Computed values

r2SCAN+rVV10 run on I₃K₂Tl [#71] finished: effective mass of electrons along the crystallographic b axis = 0.20 mₑ, electron effective mass me* along the a direction = 1.4 mₑ, electron effective mass along c = 2.1 mₑ
SevenNet-l3i5 (machine-learned potential) run on Mo₄Nb₅ [#139] finished: C44 = 21.82 GPa, Poisson's ratio (Hill) = 0.430, longitudinal wave velocity of the polycrystalline aggregate = 5.203 km s⁻¹, transverse wave speed cT in a polycrystalline solid = 1.823 km s⁻¹, Debye temperature from elastic constants = 239.4 K